Calculated properties

MgCdS2 (P3m1) / PET-OMAD-S (machine-learned potential) / standard entropy at 298.15 K 127.04 J/(mol K)
K2PtC2 (P-3m1) / PET-OMAD-S (machine-learned potential) / standard entropy at 298.15 K 168.40 J/(mol K)
Al2Cu (P-3m1) / DFT (PBEsol) / standard entropy at 298.15 K 87.06 J/(mol K)
AlB2-type YB2, at 12 GPa / PET-OMAD-S (machine-learned potential) / standard entropy at 298.15 K 41.61 J/(mol K)
TiCrC2 (R-3m) / DFT (PBEsol) / standard entropy at 298.15 K 60.96 J/(mol K)
Cs2PtC2 (P-3m1) / PET-OMAD-S (machine-learned potential) / standard entropy at 298.15 K 206.15 J/(mol K)
α-NiS (P63/mmc) / PET-OMAD-S (machine-learned potential) / standard entropy at 298.15 K 64.80 J/(mol K); vs experiment: NiS (trigonal, R3m): standard entropy = 53 J/(mol K) (298 K)
NaScSe2 (R-3m) / PET-OMAD-S (machine-learned potential) / standard entropy at 298.15 K 141.40 J/(mol K)